{"formula": "CuO", "sg": "P-1, No. 2", "xc": "r2SCAN+U", "energy advantage of parallel spin alignment over the best alternative arrangement [meV per magnetic atom]": -66}